Computed values

r2SCAN+rVV10 predicts that monoclinic C12H17ClFNO [#4] has a N 2p orbital occupancy per atom of 3.7, an occupied N 2p band centre relative to the VBM of -7.31 eV, a Cl 3p orbital occupancy per atom of 5.7, an occupied Cl 3p band centre relative to the VBM of -0.67 eV, a F 2p orbital occupancy per atom of 5.3 and an occupied F 2p band centre relative to the VBM of -5.54 eV.
r2SCAN meta-GGA predicts that La2YAl [P4mm] has a La 5d orbital occupancy per atom of 2.3, an E_F-referenced center of mass of the occupied La 5d partial DOS of -1.06 eV, a La 4f orbital occupancy per atom of 0.1, an E_F-referenced center of mass of the occupied La 4f partial DOS of -0.69 eV, an Y 4d orbital occupancy per atom of 2.0 and an E_F-referenced center of mass of the occupied Y 4d partial DOS of -1.31 eV.
r2SCAN meta-GGA predicts that tetragonal Ga2Pt2FeMnTi2 [#115] has a Ti 3d orbital occupancy per atom of 2.9, an E_F-referenced center of mass of the occupied Ti 3d partial DOS of -2.54 eV, a Mn 3d orbital occupancy per atom of 5.7, an E_F-referenced center of mass of the occupied Mn 3d partial DOS of -3.04 eV, a Fe 3d orbital occupancy per atom of 6.9 and an E_F-referenced center of mass of the occupied Fe 3d partial DOS of -2.03 eV.
r2SCAN meta-GGA predicts that orthorhombic CoScSi2 [#71] has a Sc 3d orbital occupancy per atom of 2.0, an E_F-referenced center of mass of the occupied Sc 3d partial DOS of -2.37 eV, a Co 3d orbital occupancy per atom of 8.1, an E_F-referenced center of mass of the occupied Co 3d partial DOS of -2.02 eV, a Si 3p orbital occupancy per atom of 2.9 and an E_F-referenced center of mass of the occupied Si 3p partial DOS of -3.71 eV.
r2SCAN+rVV10 predicts that monoclinic InBaKSb2 [#12] has a K 3p orbital occupancy per atom of 6.0, an occupied K 3p band centre relative to the VBM of -14.75 eV, a Ba 5p orbital occupancy per atom of 6.0, an occupied Ba 5p band centre relative to the VBM of -13.70 eV, an In 5s orbital occupancy per atom of 1.2 and an occupied In 5s band centre relative to the VBM of -5.64 eV.
r2SCAN+rVV10 predicts that triclinic AgTeSe [#1] has a Se 4p orbital occupancy per atom of 4.6 and an occupied Se 4p band centre relative to the VBM of -2.80 eV.
r2SCAN meta-GGA gives orthorhombic IrCo2Ti6 [#71] a Ti 3d orbital occupancy per atom of 2.9, an E_F-referenced center of mass of the occupied Ti 3d partial DOS of -1.78 eV, a Co 3d orbital occupancy per atom of 7.9, an E_F-referenced center of mass of the occupied Co 3d partial DOS of -2.24 eV, an Ir 5d orbital occupancy per atom of 7.9 and an E_F-referenced center of mass of the occupied Ir 5d partial DOS of -3.57 eV.
r2SCAN meta-GGA gives LiInSiO4 [Pnma] an O 2p orbital occupancy per atom of 5.1 and an occupied O 2p band centre relative to the VBM of -2.18 eV.
r2SCAN meta-GGA gives Ag4Zn7Ga [P-3m1] an Ag 4d orbital occupancy per atom of 9.9, an E_F-referenced center of mass of the occupied Ag 4d partial DOS of -5.36 eV, a Zn 3d orbital occupancy per atom of 10, an E_F-referenced center of mass of the occupied Zn 3d partial DOS of -7.81 eV, a Ga 4s orbital occupancy per atom of 1.4 and an E_F-referenced center of mass of the occupied Ga 4s partial DOS of -5.94 eV.
r2SCAN+U predicts that orthorhombic Ti2La3O7 [#69] has an O 2p orbital occupancy per atom of 4.9 and an E_F-referenced center of mass of the occupied O 2p partial DOS of -6.10 eV.
r2SCAN meta-GGA predicts that tetragonal IrNbCa [#129] has a Nb 4d orbital occupancy per atom of 4.4, an E_F-referenced center of mass of the occupied Nb 4d partial DOS of -2.74 eV, an Ir 5d orbital occupancy per atom of 8.0 and an E_F-referenced center of mass of the occupied Ir 5d partial DOS of -3.30 eV.
r2SCAN+rVV10 gives monoclinic ThMgRb2Te4 [#10] a Rb 4p orbital occupancy per atom of 6.0, an occupied Rb 4p band centre relative to the VBM of -11.02 eV, a Th 6d orbital occupancy per atom of 2.3, a Th 5f orbital occupancy per atom of 0.6, an occupied Th 5f band centre relative to the VBM of -0.89 eV and a Te 5s orbital occupancy per atom of 1.8.
r2SCAN+rVV10 gives monoclinic Np2AcNa3Te6 [#12] a Te 5s orbital occupancy per atom of 1.7, an occupied Te 5s band centre relative to the VBM of -10.64 eV, a Te 5p orbital occupancy per atom of 4.7 and an occupied Te 5p band centre relative to the VBM of -2.26 eV.
r2SCAN meta-GGA predicts that trigonal ReAcCaO6 [#149] has an O 2p orbital occupancy per atom of 4.8 and an occupied O 2p band centre relative to the VBM of -1.93 eV.
r2SCAN+U gives monoclinic MoNaF4 [#14] a Mo 4d orbital occupancy per atom of 3.8, an occupied Mo 4d band centre relative to the VBM of -2.54 eV, a F 2p orbital occupancy per atom of 5.7 and an occupied F 2p band centre relative to the VBM of -4.39 eV.
r2SCAN meta-GGA predicts that tetragonal SnPd2LaSb [#129] has a La 5d orbital occupancy per atom of 2.1, an E_F-referenced center of mass of the occupied La 5d partial DOS of -2.30 eV, a La 4f orbital occupancy per atom of 0.2, an E_F-referenced center of mass of the occupied La 4f partial DOS of -1.70 eV, a Pd 4d orbital occupancy per atom of 9.3 and an E_F-referenced center of mass of the occupied Pd 4d partial DOS of -3.43 eV.
r2SCAN+rVV10 gives orthorhombic B3N3H6Cl6 [#62] a B 2p orbital occupancy per atom of 1.3, an occupied B 2p band centre relative to the VBM of -4.35 eV, a N 2p orbital occupancy per atom of 4.1, an occupied N 2p band centre relative to the VBM of -6.09 eV, a H 1s orbital occupancy per atom of 0.5 and an occupied H 1s band centre relative to the VBM of -6.36 eV.
r2SCAN meta-GGA gives SrCaAg [C2/m] an Ag 4d orbital occupancy per atom of 9.9 and an E_F-referenced center of mass of the occupied Ag 4d partial DOS of -4.96 eV.
r2SCAN meta-GGA gives orthorhombic IrZrGe2 [#71] a Zr 4d orbital occupancy per atom of 3.0, an E_F-referenced center of mass of the occupied Zr 4d partial DOS of -2.65 eV, an Ir 5d orbital occupancy per atom of 8.1, an E_F-referenced center of mass of the occupied Ir 5d partial DOS of -3.67 eV, a Ge 4s orbital occupancy per atom of 1.4 and an E_F-referenced center of mass of the occupied Ge 4s partial DOS of -9.62 eV.
r2SCAN meta-GGA predicts that tetragonal MnScSb2 [#129] has a Sb 5p orbital occupancy per atom of 3.8 and an E_F-referenced center of mass of the occupied Sb 5p partial DOS of -3.46 eV.
r2SCAN meta-GGA predicts that hexagonal VNbAu2S4 [#187] has an Au 5d orbital occupancy per atom of 9.6, an E_F-referenced center of mass of the occupied Au 5d partial DOS of -4.13 eV, a Nb 4d orbital occupancy per atom of 4.2, an E_F-referenced center of mass of the occupied Nb 4d partial DOS of -3.31 eV, a V 3d orbital occupancy per atom of 3.9 and an E_F-referenced center of mass of the occupied V 3d partial DOS of -2.58 eV.
r2SCAN meta-GGA predicts that tetragonal PbSrLi2O4 [#121] has a Pb 6s orbital occupancy per atom of 1.0, an occupied Pb 6s band centre relative to the VBM of -6.13 eV, a Pb 6p orbital occupancy per atom of 1.0, an occupied Pb 6p band centre relative to the VBM of -2.42 eV, an O 2p orbital occupancy per atom of 5.1 and an occupied O 2p band centre relative to the VBM of -1.16 eV.
r2SCAN meta-GGA gives rhombohedral Ga3Co4Mn [#166] a Mn 3d orbital occupancy per atom of 5.7, an E_F-referenced center of mass of the occupied Mn 3d partial DOS of -2.40 eV, a Co 3d orbital occupancy per atom of 8.0, an E_F-referenced center of mass of the occupied Co 3d partial DOS of -1.86 eV, a Ga 4s orbital occupancy per atom of 1.1 and an E_F-referenced center of mass of the occupied Ga 4s partial DOS of -7.59 eV.
r2SCAN+rVV10 gives tetragonal ScSrAs [#129] a Sc 3d orbital occupancy per atom of 2.0, an E_F-referenced center of mass of the occupied Sc 3d partial DOS of -1.77 eV, an As 4s orbital occupancy per atom of 1.7, an E_F-referenced center of mass of the occupied As 4s partial DOS of -11.07 eV, an As 4p orbital occupancy per atom of 4.4 and an E_F-referenced center of mass of the occupied As 4p partial DOS of -3.04 eV.
r2SCAN meta-GGA gives Dy5Ir4Si10 [P4/mbm] a Dy 5d orbital occupancy per atom of 2.3, an E_F-referenced center of mass of the occupied Dy 5d partial DOS of -3.05 eV, an Ir 5d orbital occupancy per atom of 8.1, an E_F-referenced center of mass of the occupied Ir 5d partial DOS of -3.58 eV, a Si 3p orbital occupancy per atom of 2.8 and an E_F-referenced center of mass of the occupied Si 3p partial DOS of -3.53 eV.
r2SCAN+rVV10 predicts that triclinic C21H34O4SSi [#1] has a H 1s orbital occupancy per atom of 0.7, an occupied H 1s band centre relative to the VBM of -4.78 eV, a Si 3p orbital occupancy per atom of 1.6, an occupied Si 3p band centre relative to the VBM of -3.58 eV, a C 2p orbital occupancy per atom of 3.1 and an occupied C 2p band centre relative to the VBM of -3.93 eV.
r2SCAN meta-GGA predicts that tetragonal Ir4LaBaGe4 [#123] has an Ir 5d orbital occupancy per atom of 8.1, an E_F-referenced center of mass of the occupied Ir 5d partial DOS of -3.31 eV, a Ge 4s orbital occupancy per atom of 1.4, an E_F-referenced center of mass of the occupied Ge 4s partial DOS of -9.49 eV, a Ge 4p orbital occupancy per atom of 2.9 and an E_F-referenced center of mass of the occupied Ge 4p partial DOS of -4.01 eV.
r2SCAN meta-GGA gives La2Au4Ge3Bi [P-4m2] a Ge 4s orbital occupancy per atom of 1.6, an E_F-referenced center of mass of the occupied Ge 4s partial DOS of -8.63 eV, a Ge 4p orbital occupancy per atom of 3.0, an E_F-referenced center of mass of the occupied Ge 4p partial DOS of -3.34 eV, a Bi 6s orbital occupancy per atom of 1.8 and an E_F-referenced center of mass of the occupied Bi 6s partial DOS of -11.17 eV.
r2SCAN meta-GGA gives monoclinic PuBeCeN3 [#11] a Pu 5f orbital occupancy per atom of 5.0, an E_F-referenced center of mass of the occupied Pu 5f partial DOS of -1.51 eV, a N 2p orbital occupancy per atom of 3.9 and an E_F-referenced center of mass of the occupied N 2p partial DOS of -3.38 eV.
r2SCAN meta-GGA gives triclinic Co2Y13 [#2] an Y 4d orbital occupancy per atom of 2.0, an E_F-referenced center of mass of the occupied Y 4d partial DOS of -1.24 eV, a Co 3d orbital occupancy per atom of 8.0 and an E_F-referenced center of mass of the occupied Co 3d partial DOS of -1.93 eV.
r2SCAN+rVV10 gives rhombohedral VRb3Te3Se [#160] a Te 5p orbital occupancy per atom of 4.8, an occupied Te 5p band centre relative to the VBM of -1.39 eV, a Se 4p orbital occupancy per atom of 4.7 and an occupied Se 4p band centre relative to the VBM of -2.03 eV.
r2SCAN+rVV10 gives La4Bi2SbN2 [C2/m] a N 2p orbital occupancy per atom of 3.8 and an E_F-referenced center of mass of the occupied N 2p partial DOS of -2.34 eV.